DFT results

* CuPtPS2 (space group No. 36): r2SCAN vibrational free energy (50 K) 46 meV/atom, vibrational free energy (100 K) 44 meV/atom, vibrational free energy (200 K) 31 meV/atom, vibrational free energy (298 K) 9 meV/atom, vibrational free energy (600 K) -98 meV/atom, vibrational free energy (1000 K) -299 meV/atom
* Sr2LaSbO6 (space group No. 148): r2SCAN vibrational free energy (50 K) 54 meV/atom, vibrational free energy (100 K) 51 meV/atom, vibrational free energy (200 K) 38 meV/atom, vibrational free energy (298 K) 16 meV/atom, vibrational free energy (600 K) -89 meV/atom, vibrational free energy (1000 K) -286 meV/atom